Simulation summary

At the DFT-r2SCAN level, tetragonal ordered YCu₂In₀.₅Ga₁.₅ [P4̄m2, tetragonal] shows an yttrium 4d occupation number per atom of 2.1, an Y 4d-band center vs. E_F (occupied states) of -2.23 eV, a copper 3d occupation number per atom of 9.7, a Cu 3d-band center vs. E_F (occupied states) of -3.35 eV, an indium 5s occupation number per atom of 1.1 and an In 5s-band center vs. E_F (occupied states) of -6.10 eV.

According to r2SCAN+U, triclinic Rb₆CuSi₂O₈ [P1̄, triclinic] has an oxygen 2p occupation number per atom of 5.2 and an O 2p-band center vs. VBM (occupied states) of -2.28 eV.

At the r2SCAN and HSE06 level, NaO3 [Imm2] shows a piezoelectric stress coefficient e_33 maximized over crystal orientation of 0.45 C/m2, a largest longitudinal piezoelectric modulus d of 20.5 pC/N, a highest shear-mode piezoelectric charge coefficient of 30.4 pC/N, a magnitude of d_h of 4.2 pC/N, a maximum longitudinal piezoelectric voltage coefficient of 464 mV m/N and a (k_t²)_max of 14.9 %.

At the r2SCAN+rVV10 level, KPbRhBr6 [P-31c] shows a Rh 4d-band center vs. VBM (occupied states) of -2.13 eV, a bromine 4p occupation number per atom of 5.4 and a Br 4p-band center vs. VBM (occupied states) of -2.19 eV.

At the r2SCAN+rVV10 level, monoclinic Rb₃Ti₃Te₁₁ [P2₁/c, monoclinic] shows a hull distance of 0.0 meV atom⁻¹, a crystal binding energy relative to isolated atoms of 3.47 eV atom⁻¹, a density of 5.05 g/cm3 and a formation energy with SOC of -0.833 eV atom⁻¹.

According to r2SCAN+rVV10 with HSE06 band edges, tetragonal barium triselenide (BaSe₃) [P4̄2₁m, tetragonal] has a p-type pinning level above the valence band edge of -0.36 eV and a depth of the n-type pinning level below E_C of 0.25 eV.

According to r2SCAN+rVV10, glassy 68.4TiO₂-31.6La₂O₃ (mol%) (remark: a learned potential made the glass; this method failed its lab check; its conductivities tend to be low) has an Allen-Feldman thermal conductivity at 300 K of 0.829 W/m-K and a thermal diffusivity at 300 K of 0.355 mm²/s.

According to r2SCAN+rVV10, glassy 27.4In₂O₃-28GeO₂-24.2SnO₂-20.4SiO₂ (mol%) (remark: a learned potential made the glass; this method failed its lab check; its conductivities tend to be low) has a k_AF (T = 100 K) of 0.385 W/m-K, a k_AF (T = 150 K) of 0.497 W/m-K, a k_AF (T = 200 K) of 0.571 W/m-K, a k_AF (T = 250 K) of 0.621 W/m-K, a k_AF (T = 400 K) of 0.700 W/m-K and a k_AF (T = 500 K) of 0.724 W/m-K.